{"compound": "WPd2Cu", "space_group": "R3m", "method": "DFT-r2SCAN", "formation energy [eV/atom]": 0.0}
{"compound": "Sr3Y2MoO9", "space_group": "P-3m1", "system": "on the lattice of Ba3Y2MoO9", "method": "revTPSS", "electron effective mass m* [m₀]": 0.80}
{"compound": "ferroelectric orthorhombic HfO2(110) on top of orthorhombic Si2CN4(100)", "method": "r²SCAN+rVV10 with HSE06 band edges", "hole barrier from HfO2 into Si2CN4 [eV]": -0.741, "electron barrier from Si2CN4 into HfO2 [eV]": -0.469}
{"compound": "ordered Hf1.5Ti0.5Zn", "space_group": "P4mm", "method": "DFT-r2SCAN", "Hf 5d projected DOS at the Fermi level (states/eV per Hf atom)": 0.76, "Ti 3d projected DOS at the Fermi level (states/eV per Ti atom)": 1.17, "Zn 3d projected DOS at the Fermi level (states/eV per Zn atom)": 0.016}
{"compound": "δ-alumina trihydrate", "method": "DFT-r2SCAN", "compression modulus [GPa]": 100, "measured": "Al(OH)3 (phase not stated): bulk modulus 49 GPa"}
{"compound": "rhodium monosilicide", "space_group": "C2/m", "method": "DFT-PBEsol", "formation energy [eV/atom]": -0.8, "measured": "RhSi (P213): formation enthalpy -122.17 kJ/mol"}
{"compound": "CsLiHgS2", "space_group": "Cmme", "system": "Ba on Cs's site", "method": "r²SCAN+rVV10 with HSE06 band edges", "number of unpaired spins in charge state +1": 0.00, "number of unpaired spins in charge state 0": 1, "number of unpaired spins in charge state -1": 0.00}
{"compound": "lithium ruthenate", "space_group": "C2/m", "method": "DFT-r2SCAN", "shear modulus μ [GPa]": 81, "modulus of elasticity in tension [GPa]": 202}
{"compound": "L12 Pt3Pb", "space_group": "Pm-3m", "method": "DFT-r2SCAN", "spectral reflectance R(λ) at 450 nm [%]": 63, "spectral reflectance R(λ) at 550 nm [%]": 68, "spectral reflectance R(λ) at 633 nm [%]": 59, "spectral reflectance R(λ) at 650 nm [%]": 57}
{"compound": "MgCoCr4O8", "space_group": "F-43m", "method": "r²SCAN+U and HSE06", "remark": "signs depend on the cell's orientation", "piezoelectric strain coefficient d14 [pC/N]": -1.4}
{"compound": "MnIr6Al5", "space_group": "Cmmm", "method": "DFT-r2SCAN", "shear modulus μ [GPa]": 133, "modulus of elasticity in tension [GPa]": 338, "Poisson's ratio (μ)": 0.27, "crystal density [g/cc]": 13.7, "bulk modulus [GPa]": 246, "universal anisotropic index": 0.07}
{"compound": "YNiGaAl3", "space_group": "Cmcm", "method": "DFT-r2SCAN", "intraband plasma frequency [eV]": 4.42, "square root of the mean-square Fermi velocity [×10⁵ m/s]": 6.14, "figure of merit ρ_0λ [×10⁻¹⁶ Ω m²]": 16.7, "minimum unscreened plasma frequency [eV]": 2.98, "Drude plasma energy (maximum over directions) [eV]": 5.01, "ρ × λ (best axis) [×10⁻¹⁶ Ω m²]": 13.0}
{"compound": "Fe2NiAl", "space_group": "Immm", "method": "DFT-r2SCAN", "average volume per atom [Å³/atom]": 12}
{"compound": "TaFeGe", "space_group": "P-62m", "method": "DFT-r2SCAN", "formation energy [eV/atom]": -0.3}
{"compound": "Ba2PdGa2", "space_group": "C2/m", "method": "DFT-r2SCAN", "calculated energy band gap [eV]": 0.0}
{"compound": "BaZn2Al4", "space_group": "Cmmm", "method": "DFT-r2SCAN", "DOS at E_F [per eV per atom]": 0.37}
{"compound": "Ti8Ni3Ru", "space_group": "P4/mmm", "method": "DFT-r2SCAN", "Ti 3d PDOS per atom integrated over occupied states": 2.9, "occupied Ti 3d band center relative to the Fermi level [eV]": -1.57, "Ni 3d PDOS per atom integrated over occupied states": 8.8, "occupied Ni 3d band center relative to the Fermi level [eV]": -2.49, "Ru 4d PDOS per atom integrated over occupied states": 7.4, "occupied Ru 4d band center relative to the Fermi level [eV]": -2.77}
{"compound": "LaRh3 on Si(001)", "method": "DFT-r2SCAN", "areal energy density of the interface [J/m^2]": -1.55}
{"compound": "Mg5PaN5", "space_group": "C2/m", "method": "DFT-r2SCAN", "average volume per atom [Å³/atom]": 13}
{"compound": "Ba4PdAs2", "space_group": "R-3m", "system": "(10-11) slab", "method": "r²SCAN+rVV10", "workfunction [eV]": 2.3}
{"compound": "tetragonal CsPb2Br5", "space_group": "I4/mcm", "method": "r²SCAN+rVV10", "energy above the hull (EAH) [meV atom⁻¹]": 0.0, "cohesive energy of the solid [eV/atom]": 3.14, "crystal density [g/cc]": 5.88, "formation energy with SOC [eV/atom]": -1.273}
{"compound": "NdSF", "space_group": "P4/nmm", "system": "conduction electrons", "method": "r²SCAN with spin–orbit coupling", "S (900 K, doping 1e+18 cm⁻³) [uV/K]": -532, "S (900 K, doping 1e+19 cm⁻³) [uV/K]": -336, "S (900 K, doping 1e+20 cm⁻³) [uV/K]": -154}
{"compound": "BaNiO2", "space_group": "Cmcm", "method": "r²SCAN+U+rVV10", "formation energy [eV/atom]": -2.0}
{"compound": "Y2ZrRh2", "space_group": "Immm", "method": "DFT-r2SCAN", "intraband plasma frequency [eV]": 3.38, "square root of the mean-square Fermi velocity [×10⁵ m/s]": 3.31, "figure of merit ρ_0λ [×10⁻¹⁶ Ω m²]": 15.9, "minimum unscreened plasma frequency [eV]": 2.37, "Drude plasma energy (maximum over directions) [eV]": 4.03, "ρ × λ (best axis) [×10⁻¹⁶ Ω m²]": 11.4}